Simulation summary

[r²SCAN with HSE06 band edges] tetragonal barium titanate, Tiᵢ (remark: further charges may be stable; By its imaginary polar vibration the perfect crystal would distort at 0 K, and these numbers are for the undistorted form): zero phonon line (hole capture at charge +3) = 2.33 eV, relaxation energy (hole capture at charge +3) = 0.87 eV, mean phonon energy (hole capture at charge +3) = 57 meV, emission peak if radiative (hole capture at charge +3) = 1.47 eV, emission width at 300 K (hole capture at charge +3) = 0.59 eV
[r²SCAN with HSE06 band edges] 3R-AgScO₂, Agᵢ: zero phonon line (hole capture at charge 0) = 2.68 eV, relaxation energy (hole capture at charge 0) = 0.41 eV, mean phonon energy (hole capture at charge 0) = 46 meV, emission peak if radiative (hole capture at charge 0) = 2.26 eV, emission width at 300 K (hole capture at charge 0) = 0.38 eV
[r²SCAN with HSE06 band edges] orthorhombic CaZr₂TeO₈ in #65, Ni_Zr: zero phonon line (electron capture at charge -1) = 2.04 eV, relaxation energy (electron capture at charge -1) = 1.10 eV, mean phonon energy (electron capture at charge -1) = 66 meV, lower bound on the Huang Rhys factor (electron capture at charge -1) = 16.7, classical barrier to nonradiative capture (electron capture at charge -1) = 0.20 eV, emission peak if radiative (electron capture at charge -1) = 0.94 eV
[HSE] 4H-zinc sulfide, Sᵢ: zero phonon line (electron capture at charge +1) = 2.79 eV, relaxation energy (electron capture at charge +1) = 0.52 eV, mean phonon energy (electron capture at charge +1) = 38 meV, classical barrier to nonradiative capture (electron capture at charge +1) = 2.49 eV, emission peak if radiative (electron capture at charge +1) = 2.28 eV, emission width at 300 K (electron capture at charge +1) = 0.42 eV
[r²SCAN with HSE06 band edges] tetragonal AgCuAl₂S₄ in #121, Al_Cu (remark: further charges may be stable): zero phonon line (hole capture at charge 0) = 1.48 eV, relaxation energy (hole capture at charge 0) = 0.69 eV, mean phonon energy (hole capture at charge 0) = 34 meV, lower bound on the Huang Rhys factor (hole capture at charge 0) = 20.2, classical barrier to nonradiative capture (hole capture at charge 0) = 0.23 eV, emission peak if radiative (hole capture at charge 0) = 0.79 eV
[r²SCAN with HSE06 band edges] rhombohedral gallium fluoride, Ce_Ga: zero phonon line (hole capture at charge 0) = 4.84 eV, relaxation energy (hole capture at charge 0) = 1.38 eV, mean phonon energy (hole capture at charge 0) = 65 meV, lower bound on the Huang Rhys factor (hole capture at charge 0) = 21.2, classical barrier to nonradiative capture (hole capture at charge 0) = 2.16 eV, emission peak if radiative (hole capture at charge 0) = 3.46 eV
[r²SCAN with HSE06 band edges] tetragonal ordered Hf₀.₇₅Zr₀.₂₅O₂ in #121, Nb_Hf, crystallographic site 2a located at 0, 0, 0: zero phonon line (hole capture at charge 0) = 4.03 eV, relaxation energy (hole capture at charge 0) = 0.99 eV, mean phonon energy (hole capture at charge 0) = 66 meV, lower bound on the Huang Rhys factor (hole capture at charge 0) = 14.9, classical barrier to nonradiative capture (hole capture at charge 0) = 2.34 eV, emission peak if radiative (hole capture at charge 0) = 3.04 eV
[r²SCAN with HSE06 band edges] monoclinic Ca₃Al₂P₄ in #15, V_Al (remark: further charges may be stable): zero phonon line (hole capture at charge 0) = 0.98 eV
[r²SCAN with HSE06 band edges] brannerite-type MgV2O6 in C2/m, Cl on O's site, site 4i at 0.35 0 0.89: zero phonon line (hole capture at charge 0) = 2.65 eV, relaxation energy (hole capture at charge 0) = 0.48 eV, mean phonon energy (hole capture at charge 0) = 92 meV, lower bound on the Huang Rhys factor (hole capture at charge 0) = 5.2, classical barrier to nonradiative capture (hole capture at charge 0) = 2.46 eV, emission peak if radiative (hole capture at charge 0) = 2.17 eV
[r²SCAN with HSE06 band edges] La3YO6 in R-3, Mg on La's site: zero phonon line (electron capture at charge 0) = 4.24 eV, relaxation energy (electron capture at charge 0) = 1.34 eV, mean phonon energy (electron capture at charge 0) = 51 meV, lower bound on the Huang Rhys factor (electron capture at charge 0) = 26.1, classical barrier to nonradiative capture (electron capture at charge 0) = 1.56 eV, emission peak if radiative (electron capture at charge 0) = 2.89 eV
[r²SCAN+rVV10 with HSE06 band edges] orthorhombic potassium tritelluride in #62, V_Te, Wyck. 4c, x/a = 0.24, y/b = 0.25, z/c = 0.79 (remark: further charges may be stable): zero phonon line (hole capture at charge -2) = 0.96 eV, relaxation energy (hole capture at charge -2) = 0.35 eV, mean phonon energy (hole capture at charge -2) = 9 meV, lower bound on the Huang Rhys factor (hole capture at charge -2) = 37.6, classical barrier to nonradiative capture (hole capture at charge -2) = 0.26 eV, emission peak if radiative (hole capture at charge -2) = 0.61 eV
[r²SCAN+rVV10 with HSE06 band edges] trigonal ordered Cd₀.₅Zn₀.₅Se in #156, Se_Zn (remark: further charges may be stable): zero phonon line (hole capture at charge -2) = 1.35 eV, relaxation energy (hole capture at charge -2) = 0.53 eV, emission peak if radiative (hole capture at charge -2) = 0.82 eV, emission width at 300 K (hole capture at charge -2) = 0.39 eV
[r²SCAN+rVV10 with HSE06 band edges] monoclinic GaTe in C2/m, Ga vacancy, site 4i at 0.26 0 0.7: zero phonon line (hole capture at charge -2) = 1.26 eV, relaxation energy (hole capture at charge -2) = 0.22 eV, mean phonon energy (hole capture at charge -2) = 11 meV, lower bound on the Huang Rhys factor (hole capture at charge -2) = 20.4, classical barrier to nonradiative capture (hole capture at charge -2) = 1.22 eV, emission peak if radiative (hole capture at charge -2) = 1.04 eV
[r²SCAN+rVV10 with HSE06 band edges] ZrSnF6 in P2/c, interstitial Sn: zero phonon line (hole capture at charge 0) = 2.86 eV, relaxation energy (hole capture at charge 0) = 1.23 eV, mean phonon energy (hole capture at charge 0) = 31 meV, classical barrier to nonradiative capture (hole capture at charge 0) = 0.54 eV, emission peak if radiative (hole capture at charge 0) = 1.64 eV, emission width at 300 K (hole capture at charge 0) = 0.63 eV
[r²SCAN with HSE06 band edges] tetragonal LaAgOTe in #129, La_Ag: zero phonon line (hole capture at charge +1) = 1.32 eV, relaxation energy (hole capture at charge +1) = 0.43 eV, mean phonon energy (hole capture at charge +1) = 15 meV, lower bound on the Huang Rhys factor (hole capture at charge +1) = 29.0, classical barrier to nonradiative capture (hole capture at charge +1) = 0.47 eV, emission peak if radiative (hole capture at charge +1) = 0.90 eV
[r²SCAN with HSE06 band edges] perovskite calcium stannate, V_Ca (remark: further charges may be stable): zero phonon line (electron capture at charge -1) = 2.45 eV, relaxation energy (electron capture at charge -1) = 1.05 eV, mean phonon energy (electron capture at charge -1) = 51 meV, lower bound on the Huang Rhys factor (electron capture at charge -1) = 20.7, classical barrier to nonradiative capture (electron capture at charge -1) = 0.46 eV, emission peak if radiative (electron capture at charge -1) = 1.40 eV
[r²SCAN with HSE06 band edges] hexagonal La₃CuGeS₇ in #173, Mg_La (remark: further charges may be stable): zero phonon line (electron capture at charge 0) = 2.08 eV, relaxation energy (electron capture at charge 0) = 0.49 eV, mean phonon energy (electron capture at charge 0) = 18 meV, lower bound on the Huang Rhys factor (electron capture at charge 0) = 28.2, classical barrier to nonradiative capture (electron capture at charge 0) = 1.27 eV, emission peak if radiative (electron capture at charge 0) = 1.58 eV
[r²SCAN+rVV10 with HSE06 band edges] wurtzite cadmium selenide, Cr_Cd: zero phonon line (electron capture at charge +1) = 0.85 eV, relaxation energy (electron capture at charge +1) = 0.29 eV, mean phonon energy (electron capture at charge +1) = 21 meV, lower bound on the Huang Rhys factor (electron capture at charge +1) = 14.3, classical barrier to nonradiative capture (electron capture at charge +1) = 0.27 eV, emission peak if radiative (electron capture at charge +1) = 0.56 eV
[r²SCAN with HSE06 band edges] KCa4(BO3)3 in Ama2, F on O's site, site 4b at 0.25 0.03 0.59: zero phonon line (hole capture at charge -1) = 4.79 eV, relaxation energy (hole capture at charge -1) = 2.79 eV, mean phonon energy (hole capture at charge -1) = 79 meV, classical barrier to nonradiative capture (hole capture at charge -1) = 0.36 eV, emission peak if radiative (hole capture at charge -1) = 1.99 eV, emission width at 300 K (hole capture at charge -1) = 1.16 eV
[r²SCAN with HSE06 band edges] orthorhombic YMgInS₄ in #74, Ca_Y (remark: further charges may be stable): zero phonon line (electron capture at charge 0) = 1.25 eV, relaxation energy (electron capture at charge 0) = 0.60 eV, mean phonon energy (electron capture at charge 0) = 25 meV, lower bound on the Huang Rhys factor (electron capture at charge 0) = 24.4, classical barrier to nonradiative capture (electron capture at charge 0) = 0.17 eV, emission peak if radiative (electron capture at charge 0) = 0.64 eV
[r²SCAN with HSE06 band edges] hexagonal Al₅C₃N in #194, Ni_Al, 4f (1/3, 2/3, z) with z = 0.05: zero phonon line (electron capture at charge 0) = 1.52 eV, relaxation energy (electron capture at charge 0) = 0.83 eV, mean phonon energy (electron capture at charge 0) = 58 meV, lower bound on the Huang Rhys factor (electron capture at charge 0) = 14.3, classical barrier to nonradiative capture (electron capture at charge 0) = 0.14 eV, emission peak if radiative (electron capture at charge 0) = 0.69 eV
[r²SCAN+rVV10 with HSE06 band edges] WMoS4 in P-3m1, S vacancy, site 2d at 1/3 2/3 0.44: zero phonon line (hole capture at charge -1) = 0.91 eV, relaxation energy (hole capture at charge -1) = 0.06 eV, emission peak if radiative (hole capture at charge -1) = 0.85 eV, emission width at 300 K (hole capture at charge -1) = 0.13 eV
[r²SCAN+rVV10 with HSE06 band edges] ScInS3 in Cmc21, S on In's site: zero phonon line (electron capture at charge 0) = 1.54 eV, relaxation energy (electron capture at charge 0) = 0.69 eV, mean phonon energy (electron capture at charge 0) = 26 meV, lower bound on the Huang Rhys factor (electron capture at charge 0) = 26.3, classical barrier to nonradiative capture (electron capture at charge 0) = 0.27 eV, emission peak if radiative (electron capture at charge 0) = 0.86 eV
[r²SCAN with HSE06 band edges] triclinic K₅Na₃Mo₄O₁₆ in #1, Nd_Na, crystallographic site 1a located at 0.72, 0.38, 0.59 (remark: further charges may be stable): zero phonon line (hole capture at charge +1) = 4.52 eV, relaxation energy (hole capture at charge +1) = 0.43 eV, mean phonon energy (hole capture at charge +1) = 83 meV, lower bound on the Huang Rhys factor (hole capture at charge +1) = 5.1, classical barrier to nonradiative capture (hole capture at charge +1) = 9.84 eV, emission peak if radiative (hole capture at charge +1) = 4.09 eV
[r²SCAN+rVV10 with HSE06 band edges] orthorhombic BaTeS₃ in #62, Cl_S, Wyck. 4c, x/a = 0.13, y/b = 0.25, z/c = 0.56: zero phonon line (hole capture at charge 0) = 1.39 eV, relaxation energy (hole capture at charge 0) = 0.80 eV, mean phonon energy (hole capture at charge 0) = 19 meV, lower bound on the Huang Rhys factor (hole capture at charge 0) = 43.3, classical barrier to nonradiative capture (hole capture at charge 0) = 0.11 eV, emission peak if radiative (hole capture at charge 0) = 0.58 eV
[r²SCAN with HSE06 band edges] Si2(CN2)N2 in Aea2, N vacancy, site 8b at 0.03 0.09 0.06 (remark: further charges may be stable): zero phonon line (hole capture at charge 0) = 2.94 eV, relaxation energy (hole capture at charge 0) = 1.47 eV, mean phonon energy (hole capture at charge 0) = 69 meV, lower bound on the Huang Rhys factor (hole capture at charge 0) = 21.4, classical barrier to nonradiative capture (hole capture at charge 0) = 0.37 eV, emission peak if radiative (hole capture at charge 0) = 1.47 eV
[r²SCAN with HSE06 band edges] Sr2O(CN2) in R-3m, interstitial N: zero phonon line (electron capture at charge 0) = 2.74 eV, relaxation energy (electron capture at charge 0) = 1.56 eV, mean phonon energy (electron capture at charge 0) = 69 meV, classical barrier to nonradiative capture (electron capture at charge 0) = 0.22 eV, emission peak if radiative (electron capture at charge 0) = 1.18 eV, emission width at 300 K (electron capture at charge 0) = 0.83 eV
[r²SCAN with HSE06 band edges] clinoenstatite-type magnesium metagermanate, N_O, 8f (0.14, 0.43, 0.6): zero phonon line (electron capture at charge 0) = 2.36 eV, relaxation energy (electron capture at charge 0) = 1.17 eV, mean phonon energy (electron capture at charge 0) = 66 meV, lower bound on the Huang Rhys factor (electron capture at charge 0) = 17.8, classical barrier to nonradiative capture (electron capture at charge 0) = 0.30 eV, emission peak if radiative (electron capture at charge 0) = 1.19 eV
[r²SCAN with HSE06 band edges] orthorhombic SrAgAsO₄ in #63, N_O, 8f (0, 0.25, 0.56): zero phonon line (hole capture at charge -1) = 1.60 eV
[r²SCAN with HSE06 band edges] RbSmO2 in R-3m, interstitial O: zero phonon line (hole capture at charge -2) = 3.02 eV, relaxation energy (hole capture at charge -2) = 1.28 eV, mean phonon energy (hole capture at charge -2) = 36 meV, lower bound on the Huang Rhys factor (hole capture at charge -2) = 35.7, emission peak if radiative (hole capture at charge -2) = 1.74 eV
[r²SCAN with HSE06 band edges] orthorhombic HfSnO₄ in #65, Al_Sn: zero phonon line (electron capture at charge 0) = 3.15 eV, relaxation energy (electron capture at charge 0) = 1.27 eV, mean phonon energy (electron capture at charge 0) = 54 meV, lower bound on the Huang Rhys factor (electron capture at charge 0) = 23.8, classical barrier to nonradiative capture (electron capture at charge 0) = 0.69 eV, emission peak if radiative (electron capture at charge 0) = 1.87 eV
[r²SCAN with HSE06 band edges] orthorhombic magnesium fluoride in #60, Zn_Mg (remark: further charges may be stable): zero phonon line (electron capture at charge +1) = 7.35 eV, relaxation energy (electron capture at charge +1) = 1.88 eV, mean phonon energy (electron capture at charge +1) = 66 meV, lower bound on the Huang Rhys factor (electron capture at charge +1) = 28.3, classical barrier to nonradiative capture (electron capture at charge +1) = 3.98 eV, emission peak if radiative (electron capture at charge +1) = 5.47 eV